First-principles data

We ran HSE06 on monoclinic Hg$_{2}$WO$_{4}$ [P2$_{1}$/c] and found that its unit cell volume (Z = 4) is 494.5 Å³. When cubic SnS$_{2}$ [Fd$\bar{3}$m] is calculated with r2SCAN, the unit cell volume is 1137 Å³ and the number of formula units Z is 16. When tetragonal LaBiAl$_{2}$O$_{6}$ [I$\bar{4}$2m] is calculated with LDA, the unit cell volume (Z = 2) is 209.6 Å³. We ran HSE12s on rhombohedral Sc$_{4}$PtCu$_{2}$Ga [R$\bar{3}$m] and found that its unit cell volume (hexagonal axes, Z = 3) is 430.7 Å³ and its volume per atom is 17.94 Å³.